Calculated properties

At the r²SCAN level, V2Ni3Pd2 (C2/m) shows a single-crystal elastic constant C46 of -9.9 GPa.
At the r2SCAN+rVV10 level, Cmcm LaRh(111) deposited on R3m germanium telluride (11-20) (remark: this method failed a lab check: work of separation) shows a W_sep of 2.19 J/m².
According to HSE, the (11-20) face of Cd4HgS2Se3 (R3m) (t_film = 4.2 Å) has a calculated minimum direct band gap of 2.654 eV.
According to r²SCAN, CaBi2InO6 (R3) has a single-crystal elastic constant C11 of 188 GPa, a single-crystal elastic constant C12 of 120 GPa, a single-crystal elastic constant C13 of 81.9 GPa, a single-crystal elastic constant C33 of 131 GPa, a single-crystal elastic constant C44 of 47.5 GPa and a single-crystal elastic constant C14 of -3.7 GPa.
According to r2SCAN+rVV10 with HSE06 band edges, F-43m CdSe(110) on R-3m BaGeF6(01-12) has an Ev(CdSe) - Ev(BaGeF6) of 4.82 eV and an Ec(CdSe) - Ec(BaGeF6) of -2.35 eV.
At the r2SCAN+U and HSE06 level, Ba3FeSbO7 (I4mm) shows a highest infrared-active longitudinal optical mode frequency of 716 cm-1.
According to HSE06+D3(BJ), C6Br4O6Ru2 (C2/m) has a calculated minimum direct band gap of 3.582 eV.
At the r²SCAN level, LiPdSi (P6_3/mmc) shows a crystal density of 5.75 g/cm^3, an energy relative to the most stable decomposition products of 42 meV/atom, a cohesive energy of 3.98 eV/atom and a N(EF) of 0.29 per eV per atom.
At the r²SCAN level, Y2ScMg3 (P4/mmm) shows a normalized volume derivative of the magnetic moment, (V/M)(dM/dV) of 1.51 and a bulk modulus of 46.3 GPa.
At the r2SCAN with spin–orbit coupling level, electrons as charge carriers in SrV2F12 (P-4m2) (remark: The electrons are so heavy that they may hop rather than move in bands, which the calculation assumes) shows a peak τ-scaled power factor σS²/τ at 300 K of 8.5 ×10¹⁰ W/(m K² s), a peak τ-scaled power factor σS²/τ at 600 K of 10 ×10¹⁰ W/(m K² s) and a peak τ-scaled power factor σS²/τ at 900 K of 8.4 ×10¹⁰ W/(m K² s).
At the LDA level, SnGe3 (I-42d) shows a formation energy of 0.02 eV/atom.
At the GGA-PBEsol level, hexagonal Y2O3 (P-3m1) (+1.5% strain applied along the [1-100] axis) shows a lowest Γ-point phonon frequency excluding acoustic modes (imaginary reported as negative) of 139.6 cm-1, an isotropic average of the lattice thermal conductivity tensor at 300 K of 5.551 W/m·K, a κL perpendicular to c at 300 K of 5.541 W/m·K, a κL,c(300 K) of 5.571 W/m·K and an isotopically pure lattice thermal conductivity κ_pure at 300 K, averaged over x, y and z of 5.553 W/m·K. Experimentally, unstrained Y2O3 (cubic, Ia-3) has a thermal conductivity of 14 W/(m K) (polycrystal, 300 K), a thermal conductivity of 13.5 W/(m K) (single crystal, 300 K) and a thermal conductivity of 13.4 W/(m K) (single crystal).
At the HISS level, Hf5ZrP2As2 (Amm2) shows a cell volume per atom of 19.4 Å³/atom.
According to r²SCAN, CuMg2WO6 (P1) has a minimum W–O interatomic distance of 1.81 Å, a minimum Cu–O interatomic distance of 1.88 Å and a minimum Mg–O interatomic distance of 2.01 Å.
At the N12 level, the (11-20) surface of KPtF6 (R-3) (11.2 Å film) shows a calculated energy gap of 0.00 eV.
According to r²SCAN, Ca5Ti2N6 (C2/c) has an average Bader charge of Ca of 1.47 e, an average Bader charge of Ti of 1.86 e and an average Bader charge of N of -1.84 e.
At the r²SCAN level, RbNpV2O8 (C2/m) shows an electron effective mass along a of 1.2 mₑ and an electron effective mass along b of 1.3 mₑ.
According to r²SCAN, AcSBr (P4/nmm) (+2.4% uniaxial strain along [001], other dimensions held) has a lowest Γ-point phonon frequency excluding acoustic modes (imaginary reported as negative) of 52.49 cm-1, a mean high-frequency relative permittivity of 4.354, a polarization-averaged long-wavelength refractive index of 2.087 and an optical anisotropy Δn (ne − no) of -0.079.
According to r²SCAN, NbMoB2 (Amm2) has a shortest B–B distance of 1.86 Å, a minimum Mo–B interatomic distance of 2.36 Å and a minimum Nb–B interatomic distance of 2.37 Å.
According to r²SCAN, Mg8InSb7F40 (P1) has a formation energy of -3.04 eV/atom.
At the r²SCAN level, SrAlSi (P-6m2) shows a minimum Al–Si interatomic distance of 2.46 Å, a minimum Sr–Al interatomic distance of 3.38 Å and a minimum Sr–Si interatomic distance of 3.38 Å.
According to DD-r2SCANH, C5H8NO3PS (P21/c) (at 3 GPa) has a calculated energy gap of 5.25 eV.
At the r²SCAN level, Hg2ZnS3 (Cmc2_1) shows a maximum directional lattice thermal conductivity at 300 K from the Boltzmann transport equation with r2SCAN of 1.02 W/m·K.
At the r²SCAN level, CaIrAs (P2_13) shows a color coordinate L* of 78, a colour parameter a* of -7, a b* (CIELAB color) of 4 and a chroma (C*ab) of 8.
At the r2SCAN+rVV10 level, Ba8Rh3O (R-3m) shows a calculated energy gap of 0.00 eV.
According to r2SCAN+U, double perovskite La2CoIrO6 has a crystal density of 8.25 g/cm^3 and an energy relative to the most stable decomposition products of -9 meV/atom.
According to r²SCAN, a self-localized hole in Cs2Pd(N3)4 (P2_1/c) has a polaron binding energy of 0.52 eV, an energy level above the valence band maximum of 1.16 eV and a distortion energy E_dist of 0.64 eV.
According to PBEsol+DMFT at 600 K, spinel LiTi2O4 (Fd-3m) has a proportion of states on the magnetic ions at the poorer edge of the DMFT band gap, defined as 0 if the gap is absent or set by a broad band of 0.00 %.
According to r²SCAN, the interface between CaAl2 and InGaP2(001) has an interface energy E_int of -0.20 J/m².
According to GGA-PBEsol, a neutral Zn vacancy (site 2 of 2) in Cd5Zn2S7 (Cm) (28-atom cell) (remark: doubtful: it relaxed to a cell whose proportions differ from the given one's by over 8%) has a calculated width of the largest electronic gap close to EF of 1.257 eV and a calculated E_LUMO − E_HOMO of 0.000 eV.
At the GGA-PBEsol level, La2IrO6 (P2_1/c) shows an elastic shear modulus of 38 GPa and a modulus of elasticity of 98 GPa.
According to PBEsol with spin–orbit coupling, ZrTa2Al4 (I4/mmm) has a resistivity at 300 K with current parallel to a of 55 μΩ-cm and a c-axis resistivity at 300 K of 40 μΩ-cm.